Computed values

cubic lithium thallium scandium chloride (LiTl₂ScCl₆) [No. 225] by r2SCAN+rVV10 => unit cell volume 977.2 Å³, number of atoms in the cell 40, volume per atom 24.43 Å³
trigonal IrSCl [No. 156] by vdW-DF-C09 => unit cell volume (Z = 1) 56.14 Å³, volume per atom 18.71 Å³
orthorhombic scandium phosphide (ScP₂) [No. 62] by r²SCAN => conventional cell volume (12 atoms) 196.7 Å³
orthorhombic titanium zirconium carbide (Ti₃ZrC₃) [No. 63] by HISS => volume of the unit cell 335.4 Å³, number of atoms in the cell 28
triclinic MoTeO₆ [No. 2] by r2SCAN+U => volume of the conventional unit cell 386.2 Å³, number of atoms in the cell 32
Ba3CdO4 [Cmmm] by MACE-MPA-0 (machine-learned potential) => unit cell volume (16 atoms) 323.5 Å³, volume per atom 20.22 Å³
hexagonal lithium tantalum oxide (LiTaO₂) [No. 194] by r2SCANh => unit-cell volume (8 atoms) 75.36 Å³
hexagonal intermetallic NbNiOs [No. 194] by r2SCAN+rVV10 => cell volume V 82.86 Å³, number of formula units Z 2
Mg4TeSe3 [Pmn21] by r2SCAN+rVV10 => cell volume 443.7 Å³, number of formula units Z 2
monoclinic rhodium lead sulfide (RhPbS) [No. 14] by PBEsol => unit-cell volume (12 atoms) 233.1 Å³
hexagonal intermetallic CaTl₂Bi₂ [No. 194] by PBEsol => unit cell volume 354.7 Å³, number of atoms in the cell 10
CsCl-type CdAg by PBEsol => unit cell volume (2 atoms) 36.30 Å³
monoclinic lanthanum cobalt germanide (La₃Co₂Ge₄) [No. 12] by SevenNet-0 (machine-learned potential) => unit cell volume (18 atoms) 385.5 Å³
rhombohedral potassium terbium telluride (KTbTe₂) [No. 166] by r²SCAN => volume of the unit cell (hexagonal axes) 429.8 Å³, number of atoms in the cell 12, volume per atom 35.82 Å³
trigonal Zn₃Se₂Te [No. 156] by PBEsol => cell volume 145.3 Å³, number of atoms in the cell 6
tetragonal intermetallic Ti₂WGa₂ [No. 127] by r²SCAN => unit cell volume (Z = 2) 155.7 Å³, volume per atom 15.57 Å³